Simulation summary

[r2SCAN] Sr3Al2Ge2 (Immm, no. 71), (001)-oriented surface, top layer Sr, then Ge: γ_surf = 0.44 J/m2
[r2SCAN] La3Y2Sn3 (P6_3/mcm, no. 193): elastic shear modulus = 32.7 GPa, E-modulus = 81.0 GPa, Poisson's ratio (μ) = 0.24, volumetric mass density = 6.13 g/cm³, hydrostatic bulk modulus = 51.1 GPa, universal elastic anisotropy (AU) = 0.17
[r²SCAN+rVV10 shifted to the HSE06 gap] Ba11Ta6S26 (P1, no. 1): refractive index at 589 nm at 35° to the c axis = 3.09, index of refraction at 40° to the b-axis for a wavelength of 589 nm = 3.13, real part of the refractive index at 589 nm with the electric field 36° off the a axis = 3.15
[r²SCAN+U+rVV10] Co(OH)Cl (P6_3mc, no. 186): volume = 12.3 Å³/atom
[r²SCAN+U] Ag3UI2Br6 (C2/m, no. 12): energy above the convex hull = 31 meV atom⁻¹, volumetric mass density = 5.34 g/cm³
[r2SCAN] TaFe2B2 (I4/mmm, no. 139): magnetization M = 0.86 μB/atom
[HSE06 on a learned potential's paths] Ba2Nb2TeO10 (Pbca, no. 61), barium vacancy (V_Ba) diffusion, ion charge: 2, path: the easiest: migration energy = 1.34 eV
[r²SCAN+rVV10] C8H14N4O4 (P-1, no. 2): energy above the convex hull = 114 meV atom⁻¹, E_coh per atom = 4.61 eV/atom, volumetric mass density = 1.47 g/cm³
[r²SCAN+U] MnSeO3 (Pnma): B0 = 88 GPa
[r2SCAN] HfSiO4 (I41/amd), Hf vacancy: trap level Et − Ev (0/2−) = 0.84 eV
[r²SCAN+rVV10 with HSE06 band edges] Al4SnSe7 (Pc, no. 7), selenium on the tin site: trap level Et − Ev (2+/+) = 0.32 eV, trap depth Ec − Et (2+/+) = 2.89 eV, trap level Et − Ev (+/0) = 0.62 eV, donor ionization energy (+/0) = 2.59 eV, acceptor ionization energy (0/−) = 1.43 eV, trap depth Ec − Et (0/−) = 1.78 eV
[PBEsol] Be2STe (I-42d, no. 122), (001) biaxial strain, ε = +3.6%: low-frequency dielectric constant = 8.7
[r2SCAN] Sr2MgPt2 (Immm, no. 71): small-sphere absorption in water over the 400–700 nm range = 24 μm²/μm³, small-sphere absorption in water over the 700–1350 nm range = 8.9 μm²/μm³
[r2SCAN] MgPd3As (C2/m, no. 12): shortest Pd–As bond length = 2.53 Å, shortest Mg–Pd bond length = 2.72 Å
[LDA] indium sulfide bromide (P3m1, no. 156): computed minimum vertical band gap = 1.977 eV
[r2SCAN] Sc3GaO6 (P1): formation energy = -3.38 eV/atom